DFT results

TiCoSn in #189
functional: PET-OMat-S (machine-learned potential)
conventional cell volume (Z = 3): 143.2 Å³

In3AlAs2P2 in #35
functional: PBEsol+D3(BJ)
conventional cell volume: 394.0 Å³
number of atoms in the cell: 16

WTaSe3Te in #156
functional: PBE+D3(BJ)
conventional cell volume: 129.5 Å³
number of formula units Z: 1

KVO3 in #57
functional: DFT (LDA)
conventional cell volume: 287.8 Å³
number of atoms in the cell: 20